First-principles data

MgIr$_{2}$Ga$_{3}$ (Cmmm) was studied in r2SCAN meta-GGA, where its energy above hull equals 75 meV/atom, its cohesive energy equals 4.54 eV/atom, its states at Fermi level equals 0.26 per eV per atom, its unenhanced Sommerfeld coefficient equals 3.66 mJ/(mol K²), its density equals 9.63 g/cm³ and its formation energy with spin-orbit coupling equals -0.444 eV/atom.
Within r2SCAN+U+rVV10, KBaFe$_{2}$Cl$_{8}$ (P$\bar{1}$) is found to have an energy above hull of 75 meV/atom, a states at Fermi level of 0.70 per eV per atom, an unenhanced Sommerfeld coefficient of 19.8 mJ/(mol K²) and a density of 2.77 g/cm³.
Within r2SCAN meta-GGA, Cu$_{5}$Te$_{2}$S$_{2}$ (C2/m) is found to have an energy above hull of 43 meV/atom, a cohesive energy of 3.47 eV/atom, a states at Fermi level of 0.41 per eV per atom, an unenhanced Sommerfeld coefficient of 8.64 mJ/(mol K²), a density of 6.02 g/cm³ and a formation energy with spin-orbit coupling of -0.145 eV/atom.
Sr$_{2}$SiN$_{2}$ (Cmce) was studied in r2SCAN meta-GGA, where its energy above hull equals 108 meV/atom, its cohesive energy equals 4.58 eV/atom, its states at Fermi level equals 0.05 per eV per atom, its unenhanced Sommerfeld coefficient equals 0.60 mJ/(mol K²) and its density equals 4.22 g/cm³.
EuRhGe$_{3}$ (I4mm) was studied in r2SCAN meta-GGA, where its energy above hull equals 0.0 meV/atom, its cohesive energy equals 4.52 eV/atom, its states at Fermi level equals 0.48 per eV per atom, its unenhanced Sommerfeld coefficient equals 5.60 mJ/(mol K²) and its density equals 8.04 g/cm³.
marcasite-type CuSe$_{2}$ was studied in r2SCAN meta-GGA, where its energy above hull equals 0.0 meV/atom, its cohesive energy equals 3.12 eV/atom, its states at Fermi level equals 0.47 per eV per atom, its unenhanced Sommerfeld coefficient equals 3.33 mJ/(mol K²) and its density equals 6.27 g/cm³.
Within r2SCAN meta-GGA, PaSiB (P-6m2) is found to have an energy above hull of 13 meV/atom, a cohesive energy of 6.34 eV/atom, a states at Fermi level of 0.43 per eV per atom, an unenhanced Sommerfeld coefficient of 3.03 mJ/(mol K²), a density of 9.88 g/cm³ and a formation energy with spin-orbit coupling of -0.606 eV/atom.
Within r2SCAN meta-GGA, Ca$_{3}$PaPu$_{2}$N$_{6}$ (C2/m) is found to have an energy above hull of 21 meV/atom, a cohesive energy of 5.55 eV/atom, a states at Fermi level of 0.36 per eV per atom, an unenhanced Sommerfeld coefficient of 10.3 mJ/(mol K²), a density of 8.29 g/cm³ and a formation energy with spin-orbit coupling of -1.590 eV/atom.